DFT results

formula  symmetry  case  theory  result
Bi2Pd2Eu  P4/nmm  -  r²SCAN+rVV10  average Eu Bader charge 1.39 e; average Pd Bader charge -0.67 e; average Bi Bader charge -0.02 e
PbCd2S2Te  I-4m2  -  HSE06  frequency of the lowest Γ-point optical mode (negative values denote imaginary frequencies) 23.09 1/cm
CrAg2Au8  P-1  -  r²SCAN  first-neighbor distance r(Au–Au) 2.82 Å; Cr–Au nearest-neighbor distance 2.85 Å; Ag–Au nearest-neighbor distance 2.87 Å
ordered Mg0.25Hg0.75Se  P-43m  Li substitutional on Mg  DD-RSH-CAM  (+/-) charge transition level above the VBM 0.35 eV; (+/-) charge transition level below the CBM 0.68 eV